Computed values

formula; space group; functional; cell volume V [Å³]; number of formula units Z
tetragonal MnPdNi6; P4/mmm, tetragonal; PET-OMat-S (machine-learned potential); 93.02; 1